{"compound": "CuFeO3", "space_group": "No. 148", "method": "Boltzmann equation in r2SCAN+U", "remark": "without scattering by spins", "ratio of the best direction's lattice thermal conductivity to the worst's at 300 K by the Boltzmann equation in r2SCAN+U": 1.12, "lattice thermal conductivity in its worst direction at 300 K by the Boltzmann equation in r2SCAN+U [W/(m K)]": 14.63, "mean lattice thermal conductivity at 300 K by the Boltzmann equation in r2SCAN+U [W/(m K)]": 15.21, "mean lattice thermal conductivity in r2SCAN+U at 300 K in grains of 20 nm [W/(m K)]": 5.37}